DFT results

| Crystal | Symmetry | System | Functional | Remark | Result |
|---|---|---|---|---|---|
| NbP2O7 | Pca21 | - | r2SCAN | - | energy above the convex hull 31 meV per atom; cohesive energy 5.78 eV per atom; density ρ 3.05 g cm⁻³ |
| TaCoNiPt | F-43m | - | HSE06 | - | cell volume per atom 13.1 A^3/atom |
| FrGdCdSe₃ | Cmcm | - | r²SCAN+rVV10 shifted to the HSE06 gap | - | photon energy hν at the 1 per micron onset of direct absorption 3.05 eV; calculated E_onset − Eg 0.08 eV; photon energy hν at the 10 per micron onset of direct absorption 3.34 eV; direct absorption coefficient at 589 nm 0.00 per μm; η_max of an ideal 0.5 μm thick solar cell (direct transitions only) 4.1 % |
| Pd₂MnAl | P4/mmm | - | r2SCAN | - | average QTAIM atomic volume of Pd 20.0 Å³; average QTAIM atomic volume of Mn 12.0 Å³; average QTAIM atomic volume of Al 6.0 Å³ |
| Ti₆ON₂ | Pnnm | spin-orbit: if heavy | r²SCAN with the coupling to phonons | - | linear specific heat coefficient γel (r2SCAN, incl. any SOC correction) 8.75 mJ/(mol K²) |
| cubic perovskite RbMgF₃ | Pm-3m | electrons in the conduction band | HSE06+SOC | - | thermopower S with 1e+18 carriers/cm³ at 600 K -486 μV/K; thermopower S with 1e+19 carriers/cm³ at 600 K -291 μV/K; thermopower S with 1e+20 carriers/cm³ at 600 K -118 μV/K |
| Ag₃Cu₃P₂S₈ | P1 | interstitial S, defect formation energy minimized over growth conditions | r²SCAN with HSE06 band edges | - | defect formation energy E^f for a mid-gap Fermi level 1.70 eV |
| Sr₆RhPt | P-31c | - | r2SCAN | - | calculated Eg 0.00 eV |
| L12 TaRh₃ | Pm-3m | +1.2% uniaxial deformation along [001] | HISS+SOC | - | wavenumber of the lowest-lying optical phonon at the Brillouin zone centre (negative if imaginary) 125.3 cm^-1 |
| HoZrSb | I4/mmm | (103) surface plane, half a plane of Zr termination above Sb | r²SCAN+rVV10 | - | out-of-plane displacement of outer zirconium atoms (positive away from the slab centre) -0.21 Å |
| pyrochlore La₂Zr₂O₇ | - | Zr antisite on the La site | r²SCAN with HSE06 band edges | further charges may be stable | zero-phonon line (ZPL) for hole capture at q = -3 4.43 eV; structural relaxation energy after a defect of charge -3 captures a hole 0.91 eV; mean phonon energy ħω for hole capture at q = -3 40 meV; lower bound on the Huang–Rhys factor S for hole capture in charge state -3 22.9; emission maximum assuming radiative hole capture by a center of charge -3 3.51 eV |
| Fe₂CuAl₃ | P4/mmm | - | PBEsol | - | C13 126.0 GPa; C33 243.5 GPa; C44 127.0 GPa; largest atomic spin magnetic moment 0.162 μ_B; Poisson's ratio (Hill) 0.265; polycrystalline longitudinal elastic wave velocity vl 7.038 km s⁻¹ |
| Ca₂Ni₇ | R-3m | (10-11) surface plane, Ca termination above Ni, Ca and Ni | r2SCAN | - | E_vac − EF 2.95 eV |
| K₄ThO₄ | C2/m | - | SevenNet-l3i5+D3(BJ) (machine-learned potential) | without LO-TO splitting | highest phonon wavenumber at q = 0 (without LO–TO splitting) 475 cm^-1 |
| BaLa₂ZnO₅ | I4/mcm | Ba antisite on the La site | r²SCAN with HSE06 band edges | further charges may be stable | no-phonon line energy for electron trapping by the defect in charge state 0 4.01 eV; lattice reorganization energy λ (e⁻ capture, initial q = 0) 0.88 eV; average phonon energy for electron capture in charge state 0 58 meV; lower-bound Huang-Rhys factor for capture of an electron by the defect with charge 0 15.1; classical barrier for nonradiative electron capture in the 0 charge state 2.80 eV; PL peak position for radiative electron capture by the 0 charge state 3.13 eV |
| KYW₂O₈ | C2/c | hole carriers | r²SCAN+SOC | The holes are so heavy that they may hop rather than move in bands, which the calculation assumes | peak thermoelectric power factor per relaxation time at 300 K 11 ×10¹⁰ W/(m K² s); peak thermoelectric power factor per relaxation time at 600 K 14 ×10¹⁰ W/(m K² s); peak thermoelectric power factor per relaxation time at 900 K 14 ×10¹⁰ W/(m K² s) |
| Fm-3m La(110) on Fd-3m Ca2Nb2O7(110) | - | - | r²SCAN+rVV10 | this method failed a lab check: work of separation | work of separation W_sep 2.09 J/m^2 |
| chalcopyrite ZnSiP₂ | I-42d | vacant Si site | r²SCAN with HSE06 band edges | further charges may be stable | no-phonon line energy for electron trapping by the defect in charge state +1 1.14 eV; lattice reorganization energy λ (e⁻ capture, initial q = +1) 0.47 eV; average phonon energy for electron capture in charge state +1 28 meV; lower-bound Huang-Rhys factor for capture of an electron by the defect with charge +1 16.7; classical barrier for nonradiative electron capture in the +1 charge state 0.24 eV; PL peak position for radiative electron capture by the +1 charge state 0.67 eV |
| La₃N₂ | R-3m | - | r²SCAN+rVV10 | - | E_exfol 90.0 meV/Å²; per-atom exfoliation energy 211 meV per atom; exfoliation energy E_exf referenced to a more stable stacking sequence 90.9 meV/Å²; monolayer density of states at the Fermi level 0.70 per eV per atom; work function W of the 2D sheet 3.64 eV |
| Tl₄SbPBi₂ | I-4 | - | r2SCAN | - | formation energy from the elements 0.16 eV per atom |
| Li2(BF4)F | I41/amd | - | r2SCAN | - | rms vibrational amplitude of lithium along a single axis at T = 298 K 0.130 Å; rms vibrational amplitude of boron along a single axis at T = 298 K 0.103 Å; rms vibrational amplitude of fluorine along a single axis at T = 298 K 0.147 Å |
| C14H11Cl3N4O2 | P-1 | - | r²SCAN+rVV10 | - | nearest-neighbour C–H distance 1.08 Å; nearest-neighbour C–O distance 1.22 Å; nearest-neighbour C–N distance 1.32 Å; C–C nearest-neighbor distance 1.38 Å; nearest-neighbour C–Cl distance 1.69 Å |
| La₃Mo₄O₁₆F | P-1 | substitutional Cl impurity at the O site, atomic position 2i: 0.45, 0.83, 0.0 | HSE06 | - | trap level Et − Ev (+1/0) 3.72 eV; trap depth Ec − Et (+1/0) 1.37 eV |
| ReAl₃₁Sb₈As₂₄ | R3m | - | r²SCAN+rVV10 | - | bulk modulus 72 GPa |